Computed values

r2SCAN+rVV10 gives K2HgSnPo4 (space group I-42m) a volume of the conventional unit cell (Z = 2) of 573.0 Å³.